Simulation summary

| crystal | symmetry | theory | remark | result |
|---|---|---|---|---|
| Mn₄Co₅Zn | P4/mmm, tetragonal | DFT (r2SCAN) | the magnetic order is undecided | net moment per formula unit 0.00 μB |
| Mn₃Fe | Pmmm, orthorhombic | DFT (r2SCAN) | - | total magnetic moment per formula unit 5.6 μB |
| Cu3Fe7Ni2Pd2 | P4mm | DFT (r2SCAN) | another spin order may be lower | net moment 22.03 μB/formula unit |
| EuMn₂Sb₂ | P3m1, trigonal | AM05+U | another spin order may be lower | magnetic moment 7.03 μB/formula unit |
| NaCr(SO4)2 | C2/m | r2SCAN+U | - | total spin moment 0.00 μB per formula unit |
| Ba₂CuO₂Cl | R3̄m, rhombohedral | DFT (r2SCAN) | - | magnetic moment per formula unit 0.00 μB |
| ScAlTiO5 | Pbca | DFT (r2SCAN) | - | net magnetic moment 0.00 μB/formula unit |
| CsLiS | P6₃/mmc, hexagonal | r2SCANh | - | magnetic moment 0.00 μB/formula unit |
| NaIrO3 | Cmcm | DFT (PBEsol) | - | magnetic moment 0.00 μB per formula unit |
| CoRh₂ | Pnma, orthorhombic | DFT (r2SCAN) | - | net magnetic moment 3.26 μB per formula unit |
| Ca₃Al₂As₄ | C2/c, monoclinic | r2SCAN+rVV10 | - | net magnetic moment 0.00 μB per formula unit |
| Ni₂Sb₃Te | Pm, monoclinic | r2SCAN+rVV10 | - | net magnetic moment 0.00 μB per formula unit |
| Ti₁₁CrAl₄ | Amm2, orthorhombic | DFT (r2SCAN) | - | magnetic moment per formula unit 0.00 μB |
| Cr3Si11O16Se9 | P-3m1 | r2SCAN+rVV10 | - | total spin moment 0.00 μB/formula unit |
| MnCoAl₂ | P4/mmm, tetragonal | DFT (PBEsol) | - | total magnetic moment 2.05 μB per formula unit |
| Er₂Pd₆B | Fm3̄m, cubic | DFT (r2SCAN) | 4f moments left out | magnetic moment per formula unit 0.00 μB |